First-principles data

tetragonal Mg3Rh4As [No. 139] | r²SCAN (remark: metallic, and in good metals electrons carry most of the heat) | bulk over shear modulus: 1.90 | longitudinal sound speed: 5.62 km/s | transverse sound speed: 3.13 km/s | mean sound speed: 3.48 km/s | Debye temperature: 427 K | minimum lattice thermal conductivity: 1.1 W/(m K)
orthorhombic MgRuZn [No. 74] | r²SCAN | shear modulus: 58.8 GPa | Young's modulus: 153 GPa | Poisson ratio: 0.30 | density: 6.73 g/cm³ | hydrostatic bulk modulus: 128 GPa | universal anisotropy index: 0.33
Cr3MoRu2 [R-3m] | MACE-MPA-0 (machine-learned potential) | volume: 13.2 Å³ per atom
triclinic K3Sb4O10(BO3) [No. 2] | r²SCAN | nearest neighbours (B–O): 1.37 Å | nearest neighbours (Sb–O): 1.94 Å | nearest neighbours (K–O): 2.57 Å
rhombohedral Ba3GdInS6 [No. 167] | r2SCAN+rVV10 | other spins edge below the valence band top: 0.01 eV | other spins edge above the conduction band bottom: 0.05 eV
tetragonal HfZrSn2As2 [No. 99] | GGA-PBEsol | volume: 21.0 Å³ per atom
monoclinic CsAlP2TeS6 [No. 5] | r2SCAN+rVV10 | electron effective mass: 1.60 electron masses
orthorhombic Zr3Co6Al2In [No. 71] | r2SCAN+rVV10 | magnetic moment: 0.25 μB per atom
orthorhombic Ca3Ir2Ga3 [No. 62] | r²SCAN | mean Bader basin volume (Ca): 14.7 Å³ | mean Bader basin volume (Ir): 30.8 Å³ | mean Bader basin volume (Ga): 22.7 Å³
CsCl-type LaHg [No. 221] | r²SCAN (remark: metallic, and in good metals electrons carry most of the heat) | bulk over shear modulus: 3.20 | longitudinal sound speed: 2.88 km/s | transverse sound speed: 1.35 km/s | mean sound speed: 1.52 km/s | Debye temperature: 147 K | minimum lattice thermal conductivity: 0.33 W/(m K)
monoclinic Rb3Y2PuTe6 [No. 12] | r2SCAN+rVV10 | distance to the next valence band of its spin: 0.02 eV
MnSc2HfS6 [R3], at 300 K | r²SCAN | cubic forces at classical thermal displacements percent of harmonic: 19 | four phonon percent of heat carrying phonons scattering: 6 | tunnelling percent of conductivity: 11
Er2MgSe4 spinel, Cr incorporated on the Mg sublattice (CrMg) | r2SCAN+rVV10 with HSE06 band edges (remark: 4f levels left out) | transition level above valence band (+2/+1): 0.13 eV | transition level below conduction band (+2/+1): 2.05 eV | transition level above valence band (+1/0): 0.72 eV | transition level below conduction band (+1/0): 1.47 eV | transition level above valence band (0/-1): 1.74 eV | transition level below conduction band (0/-1): 0.44 eV
tetragonal AuCd2AlS4 [No. 121] | HSE | formation energy: -0.72 eV per atom
monoclinic Ba6IrAg2 [No. 14] | r²SCAN | elastic constant (C11): 23.0 GPa | elastic constant (C12): 10.0 GPa | elastic constant (C13): 8.3 GPa | elastic constant (C22): 26.6 GPa | elastic constant (C23): 12.8 GPa | elastic constant (C33): 19.6 GPa
monoclinic Ag3ZnGaAl [No. 11] | r²SCAN | field gradient Vzz (Zn): -3.00 ×10²¹ V/m² | field gradient's asymmetry (Zn): 0.47 | quadrupole coupling size (Zn): 8.84 MHz | highest NQR line (Zn): 2.55 MHz | field gradient Vzz (Ga): -4.71 ×10²¹ V/m² | field gradient's asymmetry (Ga): 0.65
orthorhombic BaCaFeSe3 [No. 63] | r2SCAN+rVV10 | magnetic moment: 0.00 μB per atom
orthorhombic KBaCrO4 [No. 62] | r2SCAN+U | magnetisation: 0.10 T
trigonal Hg3Cd3SSe5 [No. 156] | GGA-PBEsol | elastic constant C44: 12.16 GPa | Poisson's ratio (Hill average): 0.375 | longitudinal speed of sound in a polycrystal: 3.262 km/s | transverse speed of sound in a polycrystal: 1.459 km/s | elastic Debye temperature: 161.2 K
tetragonal BaAu2O2 [No. 139] | r²SCAN | magnetic moment: 0.00 μB per atom
a-Sm0.9Ti0.1O1.55/Si | r2SCAN with hybrid band edges (remark: a learned potential made the glass; this method failed its lab check; 4f levels left out) | electron barrier: 1.658 eV | hole barrier: 2.634 eV
triclinic Mn7W(PO4)12 [No. 1] | r2SCAN+U | states at the Fermi level per eV per atom of its element (Mn 3d): 0.059 | states at the Fermi level per eV per atom of its element (W 5d): 0.005 | states at the Fermi level per eV per atom of its element (P 3p): 0.003 | states at the Fermi level per eV per atom of its element (O 2p): 0.31
rhombohedral PbNiF6 [No. 148], at 300 K | r2SCAN+U | lattice thermal conductivity: 5.3 W/(m K) | isotopically pure lattice thermal conductivity: 5.3 W/(m K) | lattice thermal conductivity in 100 nm grains: 3.8 W/(m K) | lattice thermal diffusivity: 2.0 mm²/s | isochoric heat capacity: 2.64 MJ/(m³ K) | heat capacity weighted anharmonic linewidth percent of frequency: 3.3
orthorhombic Cu5Zn [No. 38] | r²SCAN | colour CIELAB (L*): 89 | colour CIELAB (a*): 0.00 | colour CIELAB (b*): 8 | colour CIELAB (C*): 8